Calculated properties

At the Meep, on r2SCAN level, ordered ScCd<sub>0.25</sub>Zn<sub>0.75</sub> (P4/mmm) shows a wire grid polarizer contrast ratio at 193 nm of 16.1 dB and a wire-grid transmission for the passed polarisation at 193 nm of 36 %.
According to Meep, on r2SCAN with the gap of G0W0 from r2SCAN, RbBa<sub>4</sub>Zr<sub>4</sub>N<sub>8</sub>F (I4/mmm) (gap: G0W0, wavelength: 193, period: 100, width: 30, height: 150) has a wire grid polarizer contrast ratio at 193 nm of 40.8 dB and a wire-grid transmission for the passed polarisation at 193 nm of 26 %.